Computed values

cobalt(II) telluride (CoTe) (space group #160) was studied in r²SCAN, where its Fermi-level DOS including spin-orbit effects equals 0.81 per eV per atom.